Simulation summary

ZnMgSSe in Pm, #6, -1.6% biaxial strain in the (001) plane / evGW0@r²SCAN / calculated direct gap E<sub>g</sub>,dir 3.772 eV
GaSCl in R3m, #160 / r²SCAN+D3(BJ) / calculated direct gap E<sub>g</sub>,dir 3.165 eV
Al<sub>2</sub>TeSe<sub>4</sub> in I4/m, #87, -3% uniaxial strain along [110] / DD-RSH-CAM / calculated direct gap E<sub>g</sub>,dir 2.723 eV
MgAg2GeS4 in P-42m / r²SCAN+D3(BJ) / calculated direct gap E<sub>g</sub>,dir 1.037 eV
Tl<sub>2</sub>MgCaBrCl<sub>5</sub> in P1, #1, at 2 GPa / DFT-HSE06 / calculated direct gap E<sub>g</sub>,dir 4.541 eV
Zr<sub>2</sub>Hf<sub>2</sub>S<sub>7</sub>Se in P3m1, #156 / rev-vdW-DF2 / calculated direct gap E<sub>g</sub>,dir 0.976 eV
GaAl4N5 in Immm, (001) surface, 14.4 Å film / DFT-r2SCAN / calculated direct gap E<sub>g</sub>,dir 1.564 eV
MgHg2STe2 in Cm, at 0.5 GPa / HLE16 / calculated direct gap E<sub>g</sub>,dir 0.902 eV